DFT results

Crystal	Space group	Functional	Result
tetragonal calcium manganese fluoride CaMn2F6	P42/mnm, tetragonal	r2SCAN+U	mean Bader basin volume (Ca) 11.7 Å³; mean Bader basin volume (Mn) 10.3 Å³; mean Bader basin volume (F) 15.7 Å³
cubic silver vanadium sulfide Ag3VS4	P-43m, cubic	r2SCAN+rVV10	mean Bader basin volume (Ag) 22.5 Å³; mean Bader basin volume (V) 9.7 Å³; mean Bader basin volume (S) 29.8 Å³
LiBa3NbO6	R-3c	r2SCAN meta-GGA	mean Bader basin volume (Li) 3.8 Å³; mean Bader basin volume (Ba) 23.7 Å³; mean Bader basin volume (Nb) 8.8 Å³; mean Bader basin volume (O) 15.6 Å³
triclinic C12H6N4	P-1, triclinic	r2SCAN+rVV10	mean Bader basin volume (C) 9.7 Å³; mean Bader basin volume (H) 6.0 Å³; mean Bader basin volume (N) 18.5 Å³
MnPt2Zn	P4/mmm	r2SCAN meta-GGA	mean Bader basin volume (Mn) 9.9 Å³; mean Bader basin volume (Pt) 18.8 Å³; mean Bader basin volume (Zn) 10.5 Å³
EuPtGe3	I4mm	r2SCAN meta-GGA	mean Bader basin volume (Eu) 19.7 Å³; mean Bader basin volume (Pt) 24.2 Å³; mean Bader basin volume (Ge) 18.9 Å³
orthorhombic intermetallic MgGa	Cmcm, orthorhombic	r2SCAN meta-GGA	mean Bader basin volume (Mg) 7.3 Å³; mean Bader basin volume (Ga) 32.2 Å³
hexagonal intermetallic Zr5FeSn3	P63/mcm, hexagonal	r2SCAN meta-GGA	mean Bader basin volume (Zr) 16.8 Å³; mean Bader basin volume (Fe) 18.8 Å³; mean Bader basin volume (Sn) 29.4 Å³
orthorhombic manganese iridium silicide MnIrSi	Pnma, orthorhombic	r2SCAN meta-GGA	mean Bader basin volume (Mn) 11.0 Å³; mean Bader basin volume (Ir) 21.9 Å³; mean Bader basin volume (Si) 9.8 Å³
monoclinic Sc3Te2Se	C2/m, monoclinic	r2SCAN meta-GGA	mean Bader basin volume (Sc) 12.4 Å³; mean Bader basin volume (Te) 37.6 Å³; mean Bader basin volume (Se) 30.2 Å³
Nd7MnBr12	R-3	r2SCAN+rVV10	mean Bader basin volume (Nd) 21.9 Å³; mean Bader basin volume (Mn) 33.0 Å³; mean Bader basin volume (Br) 39.7 Å³
TlCuPSe3	P21/c	r2SCAN meta-GGA	mean Bader basin volume (Tl) 32.7 Å³; mean Bader basin volume (Cu) 16.0 Å³; mean Bader basin volume (P) 14.9 Å³; mean Bader basin volume (Se) 30.1 Å³
monoclinic C6H15BrN2O4	P21, monoclinic	r2SCAN+rVV10	mean Bader basin volume (C) 7.4 Å³; mean Bader basin volume (H) 4.8 Å³; mean Bader basin volume (O) 17.1 Å³; mean Bader basin volume (N) 12.3 Å³; mean Bader basin volume (Br) 41.1 Å³
tetragonal intermetallic CrMnNi2	I-4m2, tetragonal	r2SCAN meta-GGA	mean Bader basin volume (Cr) 10.8 Å³; mean Bader basin volume (Mn) 11.3 Å³; mean Bader basin volume (Ni) 12.8 Å³
monoclinic intermetallic TaNb2W2Mo4	C2/m, monoclinic	r2SCAN meta-GGA	mean Bader basin volume (Ta) 16.1 Å³; mean Bader basin volume (Nb) 15.1 Å³; mean Bader basin volume (W) 17.9 Å³; mean Bader basin volume (Mo) 16.3 Å³
tetragonal Mn2FeCo2IrAl2	P-4m2, tetragonal	r2SCAN meta-GGA	mean Bader basin volume (Mn) 10.5 Å³; mean Bader basin volume (Fe) 16.0 Å³; mean Bader basin volume (Co) 14.0 Å³; mean Bader basin volume (Ir) 23.0 Å³; mean Bader basin volume (Al) 5.7 Å³
tetragonal intermetallic CoRh2Ir9	P4/mmm, tetragonal	r2SCAN meta-GGA	mean Bader basin volume (Co) 9.3 Å³; mean Bader basin volume (Rh) 12.6 Å³; mean Bader basin volume (Ir) 14.7 Å³
Li2Ge3Br8	C2/m	r2SCAN+rVV10	mean Bader basin volume (Li) 4.0 Å³; mean Bader basin volume (Ge) 17.4 Å³; mean Bader basin volume (Br) 35.8 Å³
monoclinic cerium hafnium oxide Ce5Hf2O12	C2/m, monoclinic	r2SCAN+U	mean Bader basin volume (Ce) 17.8 Å³; mean Bader basin volume (Hf) 9.8 Å³; mean Bader basin volume (O) 15.0 Å³
tetragonal gold copper germanide Au2CuGe	P4/mmm, tetragonal	r2SCAN meta-GGA	mean Bader basin volume (Au) 19.3 Å³; mean Bader basin volume (Cu) 11.6 Å³; mean Bader basin volume (Ge) 14.8 Å³
orthorhombic intermetallic ZrRhCu	Cmcm, orthorhombic	r2SCAN meta-GGA	mean Bader basin volume (Zr) 13.8 Å³; mean Bader basin volume (Rh) 20.6 Å³; mean Bader basin volume (Cu) 13.9 Å³
orthorhombic potassium cadmium telluride K2Cd3Te4	Pnma, orthorhombic	r2SCAN+rVV10	mean Bader basin volume (K) 23.4 Å³; mean Bader basin volume (Cd) 23.6 Å³; mean Bader basin volume (Te) 48.5 Å³
Hf2RuPt	Cmcm	r2SCAN meta-GGA	mean Bader basin volume (Hf) 13.0 Å³; mean Bader basin volume (Ru) 20.8 Å³; mean Bader basin volume (Pt) 24.9 Å³
monoclinic intermetallic Sr5AgAu	P21/m, monoclinic	r2SCAN meta-GGA	mean Bader basin volume (Sr) 34.5 Å³; mean Bader basin volume (Ag) 58.3 Å³; mean Bader basin volume (Au) 60.5 Å³
tetragonal strontium titanium ruthenium oxide Sr2TiRuO6	I4/m, tetragonal	r2SCAN meta-GGA	mean Bader basin volume (Sr) 15.5 Å³; mean Bader basin volume (Ti) 6.8 Å³; mean Bader basin volume (Ru) 10.1 Å³; mean Bader basin volume (O) 12.0 Å³
NbFe2Pd6	C2/m	r2SCAN meta-GGA	mean Bader basin volume (Nb) 12.8 Å³; mean Bader basin volume (Fe) 11.2 Å³; mean Bader basin volume (Pd) 16.1 Å³
Ca2NbWO6	P21/c	r2SCAN+U	mean Bader basin volume (Ca) 11.6 Å³; mean Bader basin volume (Nb) 8.9 Å³; mean Bader basin volume (W) 12.7 Å³; mean Bader basin volume (O) 12.9 Å³
beta′-MoO3	-	r2SCAN meta-GGA	mean Bader basin volume (Mo) 9.1 Å³; mean Bader basin volume (O) 14.6 Å³
cubic intermetallic Cu2MnSn	Fm-3m, cubic	r2SCAN meta-GGA	mean Bader basin volume (Cu) 14.0 Å³; mean Bader basin volume (Mn) 12.3 Å³; mean Bader basin volume (Sn) 19.3 Å³
YIrCu	Imma	r2SCAN meta-GGA	mean Bader basin volume (Y) 14.4 Å³; mean Bader basin volume (Ir) 22.6 Å³; mean Bader basin volume (Cu) 13.9 Å³
rhombohedral calcium magnesium telluride CaMgTe2	R-3m, rhombohedral	r2SCAN+rVV10	mean Bader basin volume (Ca) 14.6 Å³; mean Bader basin volume (Mg) 6.9 Å³; mean Bader basin volume (Te) 47.1 Å³
C20H11N3	P-1	r2SCAN+rVV10	mean Bader basin volume (C) 10.1 Å³; mean Bader basin volume (H) 6.1 Å³; mean Bader basin volume (N) 20.1 Å³